Computed values

Within r2SCAN, BaIr2Si2 [I4/mmm] is found to have a unit cell volume (Z = 2) of 205.2 Å³ and a volume per atom of 20.52 Å³.
orthorhombic Ga2SiO5 [Pnnm] was studied in SevenNet-0 (machine-learned potential), where its unit cell volume equals 386.9 Å³ and its number of formula units Z equals 4.
LiAlSiS4 [I-4] was studied in r2SCAN+rVV10, where its unit cell volume (Z = 2) equals 284.9 Å³.
Within r2SCAN, rhombohedral Ga2W3Nb3 [R32] is found to have a unit cell volume (hexagonal axes, Z = 3) of 389.2 Å³.
huntite-type Fe3LaB4O12 was studied in PBEsol (remark: not the ground state), where its unit cell volume (hexagonal axes, Z = 3) equals 613.1 Å³.
La6Ge3N2 [I4/mmm] was studied in r2SCAN, where its unit cell volume (Z = 2) equals 600.8 Å³.
Within HSE06, Be2CdZnSe4 [R3m] is found to have a unit cell volume (hexagonal axes) of 511.1 Å³, a number of formula units Z of 3 and a volume per atom of 21.29 Å³.
rhombohedral YSbO3 [R3m] was studied in HSE06, where its unit cell volume (hexagonal axes, 15 atoms) equals 266.5 Å³.
Within r2SCAN+rVV10, LaAg3O6 [C2/m] is found to have a unit cell volume of 285.4 Å³, a number of atoms in the cell of 20 and a volume per atom of 14.27 Å³.
Within SevenNet-0+D3(BJ) (machine-learned potential), orthorhombic C4H6N2S2Sn [Pmmn] is found to have a unit cell volume (Z = 2) of 389.5 Å³.
rhombohedral HfRb2Cl6 [R-3] was studied in PET-OMat-S (machine-learned potential), where its unit cell volume (hexagonal axes, Z = 3) equals 850.4 Å³ and its volume per atom equals 31.50 Å³.
Within r2SCAN, Sc5O7 [C2/m] is found to have a unit cell volume (24 atoms) of 262.3 Å³.
tetragonal Al2PdIr2FeTi2 [P-4m2] was studied in r2SCAN, where its unit cell volume equals 111.9 Å³ and its number of atoms in the cell equals 8.
Within LDA, O3-NaTiO2 [R-3m] is found to have a unit cell volume (hexagonal axes, Z = 3) of 120.2 Å³ and a volume per atom of 10.02 Å³.
Within PBEsol, monoclinic HgN2 [C2/m] (remark: doubtful) is found to have a unit cell volume of 152.8 Å³ and a number of formula units Z of 2.
Within LDA, monoclinic GaYScN3 [Cm] is found to have a unit cell volume (Z = 4) of 325.1 Å³.
monoclinic ordered Sn0.375Si0.375Ge0.25 [Cm] was studied in SCAN, where its unit cell volume (16 atoms) equals 415.4 Å³ and its volume per atom equals 25.96 Å³.
Within HSE06, tetragonal Al3AgP2Te2 [P-4m2] is found to have a unit cell volume of 201.6 Å³ and a number of atoms in the cell of 8.
rhombohedral TaTiSi2 [R-3m] was studied in r2SCAN, where its unit cell volume (hexagonal axes) equals 199.8 Å³, its number of atoms in the cell equals 12 and its volume per atom equals 16.65 Å³.
Within MACE-MPA-0 (machine-learned potential), Cu3SbSe4 [I-42m] is found to have a unit cell volume (Z = 2) of 377.7 Å³ and a volume per atom of 23.61 Å³.
triclinic Al3ZnAsSe4 [P1] was studied in PBEsol, where its unit cell volume (Z = 1) equals 212.3 Å³.
Sr2CaWO6 [Pmmn] was studied in r2SCANh, where its unit cell volume (20 atoms) equals 283.2 Å³ and its volume per atom equals 14.16 Å³.
Within r2SCAN, cubic GaCa48Ge7O64 [Fm-3m] is found to have a unit cell volume (Z = 4) of 6653 Å³ and a volume per atom of 13.86 Å³.
Within PBEsol, Sc5As4S [Immm] is found to have a unit cell volume (Z = 2) of 386.8 Å³.
Within r2SCAN, Li2MgCdHfO5 [C2] is found to have a unit cell volume of 424.0 Å³ and a number of formula units Z of 4.
Within r2SCAN+rVV10, α-La2S3 is found to have a unit cell volume of 499.0 Å³, a number of atoms in the cell of 20 and a volume per atom of 24.95 Å³.
Within r2SCAN, monoclinic Ag2CsI3 [P21] is found to have a unit cell volume of 460.3 Å³ and a number of formula units Z of 2.
Within PBEsol, rhombohedral Ga2Zn3 [R-3m] is found to have a unit cell volume (hexagonal axes, Z = 3) of 246.1 Å³ and a volume per atom of 16.41 Å³.
Within PBE, cubic SnSiO4 [F-43m] is found to have a unit cell volume of 543.9 Å³ and a number of formula units Z of 4.
monoclinic SnGe2N4 [Pm] was studied in PBE, where its unit cell volume (Z = 2) equals 195.8 Å³.
Within LDA, rhombohedral GeScGaS4 [R3m] is found to have a unit cell volume (hexagonal axes) of 397.3 Å³, a number of formula units Z of 3 and a volume per atom of 18.92 Å³.
Within r2SCAN+rVV10, Cs3LuO3 [C2/m] is found to have a unit cell volume of 713.4 Å³ and a number of atoms in the cell of 28.